Calculated properties

[r²SCAN] CdMg₄CaP₄ (space group No. 164): net magnetic moment = 0.00 μB/formula unit
[r2SCAN+U] UCrO₆ (space group No. 84): net magnetic moment = 0.00 μB/formula unit
[r²SCAN] MgMnSn (space group P4/nmm): net magnetic moment = 0.00 μB/formula unit
[r2SCAN+rVV10] Co₂Ti₃ (space group No. 123): net magnetic moment = 1.56 μB/formula unit
[PBE0] LiBF₄ (lithium tetrafluoroborate) (space group No. 9): net magnetic moment = 0.00 μB/formula unit
[r²SCAN] ScMo2B4P (space group P-6m2): net magnetic moment = 0.00 μB/formula unit
[GGA-PBE] NbVSr₂O₆ (space group No. 123) (remark: another spin order may be lower): net magnetic moment = 1.84 μB/formula unit
[r2SCAN+rVV10] SrPdBi (space group P63/mmc): net magnetic moment = 0.15 μB/formula unit
[r²SCAN] Ni₂NbHf (space group No. 129): net magnetic moment = 0.00 μB/formula unit
[r²SCAN] breyite (calcium metasilicate) (space group No. 2): net magnetic moment = 0.00 μB/formula unit
[r²SCAN] ZrPtSn (space group F-43m): net magnetic moment = 0.00 μB/formula unit
[BLYP] honeycomb sodium iridate (remark: in its own antiferromagnetic order): net magnetic moment = 0.00 μB/formula unit
[GGA-PBEsol] V3MnRe2Co3Pt3 (space group P-1) (remark: doubtful: it relaxed to a cell whose proportions differ from the given one's by over 8%; another spin order may be lower): net magnetic moment = 2.02 μB/formula unit
[r²SCAN] Mg₁₁Tm₃ (space group No. 71) (remark: 4f moments left out): net magnetic moment = 0.00 μB/formula unit
[GGA-PBEsol] V₃Na₈KO₃S₉ (space group No. 4): net magnetic moment = 0.00 μB/formula unit
[r²SCAN] Ru₁₉La₅As₁₂ (space group No. 189): net magnetic moment = 0.00 μB/formula unit
[rev-vdW-DF2] TaPbS₂ (space group No. 187): net magnetic moment = 0.00 μB/formula unit
[r2SCAN+rVV10] SnIn₂ZnTe₄ (space group No. 156): net magnetic moment = 0.00 μB/formula unit
[DFT-LDA] Ti₂CaS₄ (space group No. 141) (remark: another spin order may be lower): net magnetic moment = 0.97 μB/formula unit
[r²SCAN] OsVCa₂O₆ (space group No. 14): net magnetic moment = 1.01 μB/formula unit
[r2SCAN+rVV10] ZrCO₄ (space group No. 2): net magnetic moment = 0.00 μB/formula unit
[r2SCAN+rVV10] UNaF₆ (space group No. 225) (remark: the magnetic order is undecided): net magnetic moment = 1.00 μB/formula unit
[GGA-PBE] TaRuGe (space group P-62m): net magnetic moment = 0.00 μB/formula unit
[r²SCAN] Fe₄ErP₂ (space group No. 136) (remark: 4f moments left out): net magnetic moment = 10.23 μB/formula unit